Computed values

Within hybrid DFT (HSE06), AuLi2Br3 in C222 is found to have a net magnetic moment of 0.00 μB/formula unit.
Within WC, Pd7Co in I4/mmm is found to have a net magnetic moment of 4.22 μB/formula unit.
La4SbSe2S in I4/mmm was studied in DFT-PBE, where its net magnetic moment equals 0.00 μB/formula unit.
Mn3AlC in Pm-3m was studied in DFT (LDA) (remark: other calculations of this phase find no net moment), where its net magnetic moment equals 3.99 μB/formula unit.
Hf2InFeO6 in P6/mmm was studied in r²SCAN+U (remark: the magnetic order is undecided), where its net magnetic moment equals 4.98 μB/formula unit.
ZrAuAl in P63mc was studied in DFT (r2SCAN), where its net magnetic moment equals 0.00 μB/formula unit.
CoAlWTi3 in Amm2 was studied in MS-PBEl (remark: another spin order may be lower), where its net magnetic moment equals 0.73 μB/formula unit.
Within DFT (r2SCAN), B2 HfCo in Pm-3m (remark: not the ground state; doubtful) is found to have a net magnetic moment of 0.97 μB/formula unit.
Hf2S3 in C2/m was studied in DFT (r2SCAN), where its net magnetic moment equals 0.00 μB/formula unit.
VCsBr3 in P6_3/mmc was studied in DFT (r2SCAN) (remark: not the ground state), where its net magnetic moment equals 3.0 μB/formula unit.
SnSr3N in Pm-3m was studied in DFT-PBE, where its net magnetic moment equals 0.00 μB/formula unit.
Cr2Ba3H12 in P-3m1 was studied in DFT (r2SCAN), where its net magnetic moment equals 0.00 μB/formula unit.
Within DFT (r2SCAN), ZnNi4Co in P4/mmm is found to have a net magnetic moment of 0.00 μB/formula unit.
Within DFT (r2SCAN), Mo2BaAs2 in P-3m1 is found to have a net magnetic moment of 0.00 μB/formula unit.
Within DFT (r2SCAN), CoGe2 in Cmce is found to have a net magnetic moment of 0.00 μB/formula unit.
Within BEEF-vdW, tetragonal Nb5Ge3 is found to have a net magnetic moment of 0.00 μB/formula unit.
Within WC, Pt3Fe3SbAs2 in P-62m (remark: another spin order may be lower) is found to have a net magnetic moment of 8.11 μB/formula unit.
Within DFT (r2SCAN), Fe2CuS4 in R3m is found to have a net magnetic moment of 0.00 μB/formula unit.
BeEuSi in I4_1md was studied in DFT (r2SCAN), where its net magnetic moment equals 7.1 μB/formula unit.
Within DFT (r2SCAN), MgAg2GeO4 in I-4 is found to have a net magnetic moment of 0.00 μB/formula unit.
AmSr2O4 in Pbam was studied in DFT (r2SCAN), where its net magnetic moment equals 0.00 μB/formula unit.
MnMg3Tl4F12 in Im-3m was studied in r²SCAN+U, where its net magnetic moment equals 5.0 μB/formula unit.
Within DFT (r2SCAN), PtPdLi2 in P-3m1 is found to have a net magnetic moment of 0.00 μB/formula unit.
HfTiB4 in Immm was studied in DFT (r2SCAN), where its net magnetic moment equals 0.00 μB/formula unit.